Simulation summary

InLiTeS4 in #74 / r2SCAN meta-GGA / electron mass (along b) 0.17 m_e / electron mass (along c) 0.47 m_e / electron mass (along a) 0.51 m_e
KHoSe2 in #166, at the lattice parameters of HoTlSe2 / HSE06 hybrid DFT / net magnetic moment 1.00 μB/atom
Cd2Fr2O3 in #12 / HSE06 hybrid DFT / calculated least direct gap 1.99 eV / calculated band gap with spin-orbit coupling 1.95 eV / calculated least direct gap with spin-orbit coupling 1.95 eV
InAuMg2S4 in #121 / r2SCAN + SOC / valence spin splitting 10 meV / valence spin splitting coefficient α 0.22 eV Å / conduction spin splitting 0.00 meV / conduction spin splitting coefficient α 0.16 eV Å
SnSc3C in #221 / PBEsol + SOC / highest phonon energy 69 meV
Ga2RhZr6 in #189 / r2SCAN meta-GGA / absorption of a small sphere in water (400 to 700 nm) 14 μm²/μm³ / absorption of a small sphere in water (700 to 1350 nm) 5.5 μm²/μm³
Hf4BN3 in Pm-3m / r2SCAN meta-GGA / density 13.15 g/cm³ / energy above competing phases 0 meV/atom / cohesive energy 7.42 eV/atom / states at Fermi level 0.26 per eV per atom
4H-GaSe, +1% [11-20] uniaxial strain / r2SCAN+D3(BJ) / lowest optical phonon at the zone centre (negative if imaginary) 12.14 cm⁻¹